## AgHg2GaS2Se2 (space group Cm), constrained to the AgCd2GaS2Se2 lattice
HSE06 hybrid DFT results
mean distance to the nearest neighbour: 2.443 Å
mean distance from the Hg site to its 4 nearest neighbours: 2.635 Å